First-principles data

compound; symmetry; method; calculated band gap [eV]
monoclinic mercury indium tin iodide HgIn2SnI4; C2/m; HSE06 hybrid DFT; 1.27
VNi14Si; P4/mmm; r2SCAN meta-GGA; 0.00